| Crystal | Symmetry | Method | Remark | Result |
|---|---|---|---|---|
| CuLu₂NaS₄ | C2/m | DFT-r2SCAN | - | magnetic moment per formula unit 0.00 μB |
| CeAuGe | P63mc | DFT-r2SCAN | - | net magnetic moment per formula unit 0.00 μB |
| Mn₇Ag₈PoF₄₈ | P1 | DFT-r2SCAN | - | magnetic moment per formula unit 0.00 μB |
| TiNi₂BaO₆ | P-1 | r2SCAN+U | the magnetic order is undecided | magnetic moment 0.5 μB per formula unit |
| Ni₂Fe₃ | C2/m | LAK | - | net moment 9.92 μB per formula unit |
| ReZn | P-6m2 | DFT-PBEsol | - | total spin moment per formula unit 0.00 μB |
| Hf5Re3Hg3 | P4/mmm | DFT-r2SCAN | - | total spin moment 0.00 μB/formula unit |
| ZrSrTe₃ | Pnma | r2SCAN+rVV10 | - | net moment 0.00 μB per formula unit |
| Sc₈O₁₁ | P-1 | DFT-r2SCAN | - | total spin moment 0.00 μB/formula unit |
| AlMn₂VO₆ | R3 | BLYP | not the ground state | net magnetic moment 10.0 μB per formula unit |
| Pd₁₃Ge₂ | P-1 | DFT-r2SCAN | - | total magnetic moment per formula unit 0.00 μB |
| Zn₁₆SeS₁₅ | I-43m | DFT-r2SCAN | - | magnetic moment 0.00 μB/formula unit |
| C15 Ir₂Gd | - | revPBE | - | total magnetic moment 7.01 μB per formula unit |
| YPbF₅ | P2₁/m | r2SCAN+rVV10 | - | magnetic moment 0.00 μB per formula unit |
| Y₅Ca | Amm2 | DFT-r2SCAN | - | net magnetic moment 0.00 μB/formula unit |
| MoV₂SeTe₅ | Cm | vdW-DF-cx | other calculations of this phase find no net moment | total magnetic moment 1.52 μB per formula unit |
| Cu₃₁Ba₁₆NaO₃₂ | C2/m | DFT-r2SCAN | - | total magnetic moment 0.00 μB/formula unit |
| AlGd₂BC₂ | R-3m | DFT-r2SCAN | - | net magnetic moment per formula unit 0.00 μB |
| SnMgSc | I4/mmm | DFT-r2SCAN | - | magnetic moment 0.00 μB per formula unit |
| LuNi5Sn | Pnma | r2SCAN+rVV10 | the magnetic order is undecided | net magnetic moment 1.09 μB/formula unit |
| GeSiTeSe3 | P1 | DFT-r2SCAN | - | total magnetic moment 0.00 μB/formula unit |
| Mo₄C₃ | P-6m2 | DFT-r2SCAN | - | magnetic moment 0.00 μB per formula unit |
| AuLiSe | Cmcm | DFT-HSE06 | - | magnetic moment 0.00 μB per formula unit |
| Ni₆PtFe | Pmm2 | DFT-PBEsol | another spin order may be lower | total magnetic moment 6.92 μB/formula unit |